Within r2SCAN+U, monoclinic VTi2O5 (C2/c, no. 15) is found to have an energy above hull (E_hull) of 11 meV per atom and a ρ of 4.40 g/cm^3.
Ga2SnO4 (Ama2) was studied in DFT (r2SCAN), where its energy above hull (E_hull) equals 69 meV per atom, its crystal binding energy relative to isolated atoms equals 4.72 eV atom⁻¹, its ρ equals 5.12 g/cm^3 and its ΔE_f with SOC equals -1.818 eV atom⁻¹.
monoclinic MnMgSb2S4Br2 (C2/m, no. 12) was studied in r2SCAN+rVV10, where its energy above hull (E_hull) equals 0.0 meV per atom, its crystal binding energy relative to isolated atoms equals 3.53 eV atom⁻¹, its ρ equals 4.41 g/cm^3 and its ΔE_f with SOC equals -0.909 eV atom⁻¹.
Within r2SCAN+rVV10, monoclinic Tl2KRbI4 (P2/m, no. 10) is found to have an energy above hull (E_hull) of 18 meV per atom, a crystal binding energy relative to isolated atoms of 2.73 eV atom⁻¹, a ρ of 4.90 g/cm^3 and a ΔE_f with SOC of -1.144 eV atom⁻¹.
Within r2SCAN+rVV10, trigonal K3H2Br (P-3m1, no. 164) is found to have an energy above hull (E_hull) of 26 meV per atom, a crystal binding energy relative to isolated atoms of 2.33 eV atom⁻¹ and a ρ of 2.07 g/cm^3.
monoclinic WCuRbS4 (P2_1/m, no. 11) was studied in r2SCAN+rVV10, where its energy above hull (E_hull) equals 31 meV per atom, its crystal binding energy relative to isolated atoms equals 4.50 eV atom⁻¹, its ρ equals 4.31 g/cm^3 and its ΔE_f with SOC equals -0.825 eV atom⁻¹.
Within r2SCAN+rVV10, triclinic In2HgK2I6 (P-1, no. 2) is found to have an energy above hull (E_hull) of 48 meV per atom, a crystal binding energy relative to isolated atoms of 2.42 eV atom⁻¹, a ρ of 4.26 g/cm^3 and a ΔE_f with SOC of -0.898 eV atom⁻¹.
tetragonal MoFeSr3O7 (I4mm, no. 107) was studied in r2SCAN+U, where its energy above hull (E_hull) equals 6 meV per atom and its ρ equals 5.40 g/cm^3.
orthorhombic NpSrK2F8 (Pmmm, no. 47) was studied in DFT (r2SCAN), where its energy above hull (E_hull) equals 32 meV per atom, its crystal binding energy relative to isolated atoms equals 5.01 eV atom⁻¹, its ρ equals 4.58 g/cm^3 and its ΔE_f with SOC equals -3.772 eV atom⁻¹.
Within r2SCAN+rVV10, monoclinic ZrCe2Rb2Se6 (C2/m, no. 12) is found to have an energy above hull (E_hull) of 24 meV per atom, a crystal binding energy relative to isolated atoms of 4.83 eV atom⁻¹ and a ρ of 4.60 g/cm^3.
Cs3Ho3US8 (R-3m) was studied in r2SCAN+rVV10 (remark: 4f levels left out), where its energy above hull (E_hull) equals 0.0 meV per atom, its ρ equals 5.11 g/cm^3 and its total magnetization excluding 4f moments equals 0.00 μB per formula unit.
As measured, CdAl2Se4 (Fd-3m) has a density of 5.13 g/cm³ (spinel, calculated from X-ray cell; phase made at 4.5 GPa and 400 C). CdAl2Se4 (Fd-3m) was studied in DFT (r2SCAN), where its energy above hull (E_hull) equals 58 meV per atom, its crystal binding energy relative to isolated atoms equals 3.54 eV atom⁻¹ and its ρ equals 4.99 g/cm^3.